Computed values

r2SCAN run on Zr3RhPd2Zn3 in P-62m finished: energy above hull = 40 meV/atom, cohesive energy = 4.51 eV/atom, states at Fermi level = 0.64 per eV per atom, unenhanced Sommerfeld coefficient = 13.59 mJ/(mol K²), density = 8.54 g/cm³
r²SCAN+U run on orthorhombic CrO₂ in Pnma, no. 62 finished: energy above hull = 76 meV/atom, states at Fermi level = 0.14 per eV per atom, unenhanced Sommerfeld coefficient = 0.99 mJ/(mol K²), density = 4.47 g/cm³; vs experimental value: CrO2 (P42/mnm): Sommerfeld coefficient = 2.499 mJ/(mol K²) (fit including T^3/2 magnon term, specific heat); CrO2 (rutile, P42/mnm): density = 4.89 g/cm³ (X-ray density)
r2SCAN run on monoclinic VP₄ in C2/c, no. 15 finished: energy above hull = 21 meV/atom, cohesive energy = 4.07 eV/atom, states at Fermi level = 0.24 per eV per atom, unenhanced Sommerfeld coefficient = 2.90 mJ/(mol K²), density = 3.56 g/cm³
r2SCAN run on monoclinic YIrZn₁₁ in C2/m, no. 12 finished: energy above hull = 29 meV/atom, cohesive energy = 2.38 eV/atom, states at Fermi level = 0.32 per eV per atom, unenhanced Sommerfeld coefficient = 9.8 mJ/(mol K²), density = 8.41 g/cm³, formation energy with spin-orbit coupling = -0.266 eV/atom
r2SCAN run on tetragonal ordered ScIn₀.₇₅Ga₀.₂₅ in P4/mmm, no. 123 finished: energy above hull = 16 meV/atom, cohesive energy = 3.84 eV/atom, states at Fermi level = 0.55 per eV per atom, unenhanced Sommerfeld coefficient = 2.60 mJ/(mol K²), density = 5.77 g/cm³
r²SCAN+rVV10 run on La8P3SeS4 in R-3m finished: energy above hull = 6 meV/atom, cohesive energy = 5.96 eV/atom, states at Fermi level = 0.34 per eV per atom, unenhanced Sommerfeld coefficient = 12.8 mJ/(mol K²), density = 5.53 g/cm³
r2SCAN run on triclinic CuIn₂SeS₃ in P1, no. 1 finished: energy above hull = 96 meV/atom, cohesive energy = 3.41 eV/atom, states at Fermi level = 0.50 per eV per atom, unenhanced Sommerfeld coefficient = 8.19 mJ/(mol K²), density = 4.59 g/cm³
r2SCAN run on ZrFeCo in Imma finished: energy above hull = 47 meV/atom, cohesive energy = 5.24 eV/atom, states at Fermi level = 0.73 per eV per atom, unenhanced Sommerfeld coefficient = 5.16 mJ/(mol K²), density = 7.89 g/cm³
r2SCAN run on monoclinic ScHfAg in C2/m, no. 12 finished: energy above hull = 74 meV/atom, cohesive energy = 4.52 eV/atom, states at Fermi level = 0.72 per eV per atom, unenhanced Sommerfeld coefficient = 5.07 mJ/(mol K²), density = 8.82 g/cm³, formation energy with spin-orbit coupling = -0.104 eV/atom
r2SCAN run on tetragonal KCu₄S₃ in P4/mmm, no. 123 finished: energy above hull = 3 meV/atom, cohesive energy = 3.68 eV/atom, states at Fermi level = 0.42 per eV per atom, unenhanced Sommerfeld coefficient = 7.92 mJ/(mol K²), density = 4.68 g/cm³; vs experimental value: density = 4.565 g/cm³ (tetragonal, X-ray density)
r2SCAN run on monoclinic La₃InO₃ in C2/m, no. 12 finished: energy above hull = 7 meV/atom, cohesive energy = 6.06 eV/atom, states at Fermi level = 0.16 per eV per atom, unenhanced Sommerfeld coefficient = 2.66 mJ/(mol K²), density = 6.05 g/cm³
r2SCAN run on monoclinic Ta₃NbRu in C2/m, no. 12 finished: energy above hull = 50 meV/atom, cohesive energy = 7.54 eV/atom, states at Fermi level = 0.52 per eV per atom, unenhanced Sommerfeld coefficient = 6.15 mJ/(mol K²), density = 14.36 g/cm³, formation energy with spin-orbit coupling = -0.225 eV/atom
r2SCAN run on monoclinic La₄ZnIn in C2/m, no. 12 finished: energy above hull = 35 meV/atom, cohesive energy = 3.60 eV/atom, states at Fermi level = 0.77 per eV per atom, unenhanced Sommerfeld coefficient = 10.86 mJ/(mol K²), density = 6.35 g/cm³
r²SCAN+rVV10 run on TiAs2Te6 in C2/m finished: energy above hull = 71 meV/atom, cohesive energy = 3.11 eV/atom, states at Fermi level = 0.45 per eV per atom, unenhanced Sommerfeld coefficient = 9.63 mJ/(mol K²), density = 6.33 g/cm³, formation energy with spin-orbit coupling = -0.212 eV/atom
r2SCAN run on monoclinic ZrMn₆Fe₆ in Cm, no. 8 finished: energy above hull = 71 meV/atom, cohesive energy = 4.06 eV/atom, states at Fermi level = 0.52 per eV per atom, unenhanced Sommerfeld coefficient = 16.0 mJ/(mol K²), density = 7.07 g/cm³
r2SCAN run on BaAgIn2Pb in I4mm finished: energy above hull = 0.0 meV/atom, cohesive energy = 2.96 eV/atom, states at Fermi level = 0.26 per eV per atom, unenhanced Sommerfeld coefficient = 3.05 mJ/(mol K²), density = 7.70 g/cm³, formation energy with spin-orbit coupling = -0.468 eV/atom
r2SCAN run on hexagonal VRhP in P6̄2m, no. 189 finished: energy above hull = 35 meV/atom, cohesive energy = 5.37 eV/atom, states at Fermi level = 0.11 per eV per atom, unenhanced Sommerfeld coefficient = 0.81 mJ/(mol K²), density = 7.71 g/cm³
r2SCAN run on orthorhombic YPdZn in Pnma, no. 62 finished: energy above hull = 0.0 meV/atom, cohesive energy = 4.00 eV/atom, states at Fermi level = 0.47 per eV per atom, unenhanced Sommerfeld coefficient = 3.30 mJ/(mol K²), density = 7.44 g/cm³
r²SCAN+rVV10 run on monoclinic Y₅AsSe₅ in C2/m, no. 12 finished: energy above hull = 0.0 meV/atom, cohesive energy = 5.61 eV/atom, states at Fermi level = 0.28 per eV per atom, unenhanced Sommerfeld coefficient = 7.3 mJ/(mol K²), density = 5.37 g/cm³
r²SCAN+rVV10 run on monoclinic BaSb₂As in C2/m, no. 12 finished: energy above hull = 47 meV/atom, cohesive energy = 3.40 eV/atom, states at Fermi level = 0.14 per eV per atom, unenhanced Sommerfeld coefficient = 1.32 mJ/(mol K²), density = 5.80 g/cm³, formation energy with spin-orbit coupling = -0.684 eV/atom
r2SCAN run on hexagonal Zr₄C₂SbTe in P6̄m2, no. 187 finished: energy above hull = 12 meV/atom, cohesive energy = 6.32 eV/atom, states at Fermi level = 0.38 per eV per atom, unenhanced Sommerfeld coefficient = 7.20 mJ/(mol K²), density = 7.30 g/cm³, formation energy with spin-orbit coupling = -0.970 eV/atom
r2SCAN run on rhombohedral Sc₂MnZn₁₆ in R3m, no. 160 finished: energy above hull = 14 meV/atom, cohesive energy = 2.03 eV/atom, states at Fermi level = 0.30 per eV per atom, unenhanced Sommerfeld coefficient = 13.3 mJ/(mol K²), density = 6.95 g/cm³
r²SCAN+rVV10 run on trigonal PtAuBi₂ in P3̄m1, no. 164 finished: energy above hull = 43 meV/atom, cohesive energy = 3.92 eV/atom, states at Fermi level = 0.42 per eV per atom, unenhanced Sommerfeld coefficient = 4.00 mJ/(mol K²), density = 13.97 g/cm³, formation energy with spin-orbit coupling = -0.073 eV/atom
r2SCAN run on cubic Zn₇Al in Fm3̄m, no. 225 finished: energy above hull = 35 meV/atom, cohesive energy = 1.70 eV/atom, states at Fermi level = 0.30 per eV per atom, unenhanced Sommerfeld coefficient = 5.60 mJ/(mol K²), density = 6.90 g/cm³